GeSiO4 (space group I-4) was studied in G0W0@r2SCAN, where its calculated excess of the least direct gap over the band gap by G0W0, before the exciton equals 0.08 eV.
Within G0W0@r2SCAN, rubidium germanium bromide (space group Pna2_1) is found to have a calculated excess of the least direct gap over the band gap by G0W0, before the exciton of 0.00 eV.